Simulation summary

With DFT-r2SCAN, we obtain for Hf2Ni2Al (space group P4/mbm) a net magnetisation of 0.00 μB per formula unit.
Calculations on K2PaNpS4 (space group P2/m) with r²SCAN+rVV10 yield a net magnetisation of 0.00 μB per formula unit.
Calculations on Zn2Al2O5 (space group No. 160) with DFT-r2SCAN yield a net magnetisation of 0.00 μB per formula unit.
With DFT-PBE, we obtain for CrTi6C4Al (space group No. 187) (remark: another spin order may be lower) a net magnetisation of 2.15 μB per formula unit.
Calculations on HfNiCu2 (space group No. 59) with DFT-r2SCAN yield a net magnetisation of 0.00 μB per formula unit.
Calculations on VSiO3 (space group No. 15) with r²SCAN+U yield a net magnetisation of 0.00 μB per formula unit.
Calculations on CrB2O4F (space group No. 145) with DFT-r2SCAN (remark: another spin order may be lower) yield a net magnetisation of 1.00 μB per formula unit.
Calculations on Ba2CuRhN2 (space group No. 47) with DFT-PBEsol yield a net magnetisation of 0.00 μB per formula unit.
With DFT-r2SCAN, we obtain for FeGa3 (space group P42/mnm) a net magnetisation of 0.00 μB per formula unit.
Calculations on Fe5Ir (space group No. 65) with DFT-r2SCAN yield a net magnetisation of 14.63 μB per formula unit.
With HSEsol, we obtain for KAgS (space group P4/nmm) a net magnetisation of 0.00 μB per formula unit.
Calculations on VPtS2Se2 (space group C2/m) with rVV10 (remark: another spin order may be lower) yield a net magnetisation of 1.15 μB per formula unit.
Calculations on CsV2Se2F (space group No. 123) with DFT-r2SCAN yield a net magnetisation of 0.00 μB per formula unit.
With DFT-r2SCAN, we obtain for Zn3RuS8 (space group No. 148) a net magnetisation of 0.00 μB per formula unit.
With DFT (LDA), we obtain for K2EuGeSe5 (space group P21/c) (remark: in its own antiferromagnetic order) a net magnetisation of 0.00 μB per formula unit.
Calculations on Zn2CoV2O8 (space group No. 64) with r²SCAN+U (remark: the magnetic order is undecided) yield a net magnetisation of 3.00 μB per formula unit.